DFT results

DFT (r2SCAN) run on Pt5Cu4Ga in P4/mmm finished: gallium electric field gradient (V_zz) = -4.89 ×10²¹ V/m², asymmetry parameter η of the Ga EFG tensor = 0.00, Ga quadrupolar coupling constant C_Q (absolute value) = 20.2 MHz, max. NQR freq. (Ga) = 10.1 MHz
r²SCAN+rVV10 run on C₁₀H₁₄N₃O₈P in P1̄, No. 2 finished: phosphorus electric field gradient (V_zz) = 0.30 ×10²¹ V/m², asymmetry parameter η of the P EFG tensor = 0.64
DFT (r2SCAN) run on GdY₂Mg₃Pd₂Ag in Amm2, No. 38 finished: palladium electric field gradient (V_zz) = 8.62 ×10²¹ V/m², asymmetry parameter η of the Pd EFG tensor = 0.25, Pd quadrupolar coupling constant C_Q (absolute value) = 138 MHz, max. NQR freq. (Pd) = 40.8 MHz, silver electric field gradient (V_zz) = 2.43 ×10²¹ V/m², asymmetry parameter η of the Ag EFG tensor = 0.18
DFT (r2SCAN) run on Rh₅Sn₂Ge in Pbam, No. 55 finished: tin electric field gradient (V_zz) = 11.1 ×10²¹ V/m², asymmetry parameter η of the Sn EFG tensor = 0.29, germanium electric field gradient (V_zz) = 9.11 ×10²¹ V/m², asymmetry parameter η of the Ge EFG tensor = 0.42, Ge quadrupolar coupling constant C_Q (absolute value) = 43.2 MHz, max. NQR freq. (Ge) = 7.09 MHz
r²SCAN+U run on SrV₃O₇ in Pmmn, No. 59 finished: strontium electric field gradient (V_zz) = -7.17 ×10²¹ V/m², asymmetry parameter η of the Sr EFG tensor = 0.87, Sr quadrupolar coupling constant C_Q (absolute value) = 52.9 MHz, max. NQR freq. (Sr) = 8.24 MHz
r²SCAN+rVV10 run on CaBi₂Se₄ in R3̄m, No. 166 finished: calcium electric field gradient (V_zz) = -0.137 ×10²¹ V/m², asymmetry parameter η of the Ca EFG tensor = 0.00, Ca quadrupolar coupling constant C_Q (absolute value) = 0.136 MHz, max. NQR freq. (Ca) = 0.029 MHz, bismuth electric field gradient (V_zz) = 2.91 ×10²¹ V/m², asymmetry parameter η of the Bi EFG tensor = 0.00
r²SCAN+U run on CsRbPuBr₆ in Cc, No. 9 finished: cesium electric field gradient (V_zz) = -0.44 ×10²¹ V/m², asymmetry parameter η of the Cs EFG tensor = 0.85, Cs quadrupolar coupling constant C_Q (absolute value) = 0.036 MHz, max. NQR freq. (Cs) = 0.007 MHz, rubidium electric field gradient (V_zz) = 0.46 ×10²¹ V/m², asymmetry parameter η of the Rb EFG tensor = 0.61
DFT (r2SCAN) run on Zr₆CuZn₅ in Immm, No. 71 finished: copper electric field gradient (V_zz) = 0.23 ×10²¹ V/m², asymmetry parameter η of the Cu EFG tensor = 0.44, Cu quadrupolar coupling constant C_Q (absolute value) = 1.25 MHz, max. NQR freq. (Cu) = 0.644 MHz